With DFT-r2SCAN, we obtain for Bi1 O9 Ta3 (space group P2₁/m) (remark: has imaginary modes; without LO-TO splitting) a highest Γ-point phonon frequency of 961 1/cm. Calculations on Fe1 Sb2 Se4 (space group C2/m) with DFT-r2SCAN yield a Weiss constant θ of -70 K. Calculations on a film of ScNiSb(110) (F-43m) on CsBr(110) (Pm-3m) with r2SCAN+rVV10 yield a work per unit area to separate the interface into two free surfaces of 0.812 J m⁻², a minimum atom–atom distance between film and substrate of 2.81 Å and a dipole-induced potential shift at the interface of 1.92 eV. Calculations on NaAu2Ga4 (space group Pnma) with DFT-r2SCAN yield a NN Ga–Ga separation of 2.50 Å, a shortest Au–Ga distance of 2.62 Å and a shortest Na–Au distance of 3.16 Å. Calculations on the (112) facet of Bi14 Mo1 O24 (space group P1) (outermost layer BiO, subsurface Bi₂O₂ and BiO₃, from the bulk band edges) with DFT-HSE06 yield an E_vac − E_CBM of 2.0 eV. With r2SCAN+U and HSE06, we obtain for Ca1 Cr1 La1 O6 Sn1 (space group Pc) a C44 of 98.3 GPa, a C55 of 85.7 GPa, a C66 of 92.3 GPa, a C15 of -1.1 GPa, a C25 of 0.5 GPa and a C35 of 1.0 GPa. With DFT-r2SCAN, we obtain for Ba2 Ge1 Sn1 Zn2 (space group P-6m2) (uniaxial strain ∥ [0001]: -1.5%) (remark: doubtful) a strain energy per atom of 1.126 meV atom⁻¹. Calculations on AgBi5Nb4O18 (space group Cm) with DFT-r2SCAN yield a DOS effective mass md* of the conduction band of 2.6 mₑ, a Nc at 300 K of 1e+20 cm^-3, an energy offset of the second conduction band from the first of 0.00 eV, an effective hole mass of 5.3 mₑ, an effective hole mass for density of states calculations of 9.3 mₑ and an effective DOS Nv (T = 300 K) of 7.1e+20 cm^-3. Calculations on Co2 Ge2 Yb1 (space group I4/mmm) with DFT-r2SCAN yield a reflectance trough wavelength of 530 nm and a reflectance at the dip of 36 %. Calculations on O4 Sn1 Ti1 (space group P-42₁m) with DFT-HSE06 yield a computed Eg (direct) of 3.53 eV, a mass density of 5.72 g/cm³ and an energy relative to competing phases of 52 meV atom⁻¹. With DFT-r2SCAN, we obtain for the (101) surface of chalcopyrite ZnSnP2 (space group I-42d) a surface energy σ of 0.8 J m⁻². With DFT-r2SCAN, we obtain for Cu1 Sm1 Sn1 (space group P6₃mc) a shear modulus of 53.0 GPa, a modulus of elasticity in tension of 130 GPa, a Poisson's ratio of 0.23, a mass density of 8.21 g/cm³, a bulk modulus −V(∂P/∂V) of 79.6 GPa and a universal anisotropy index A^U of 0.31.